Calculations on Fe2 N1 Sc1 V1 (#123) with r2SCAN yield a volume of the unit cell (Z = 1) of 61.69 Å³.

With r2SCAN, we obtain for Be1 Cu2 Si1 Te4 (#121) a cell volume V (16 atoms) of 401.6 Å³ and a volume per atom of 25.10 Å³.

Calculations on Cs1 Hf2 La1 O6 (#38) with MACE-MPA-0+D3(BJ) (machine-learned potential) yield a conventional cell volume (20 atoms) of 287.1 Å³ and a volume per atom of 14.36 Å³.

Calculations on Al1 C1 O1 Sc1 (#166) with HSE06 yield a volume of the unit cell (hexagonal axes, 24 atoms) of 277.2 Å³ and a volume per atom of 11.55 Å³.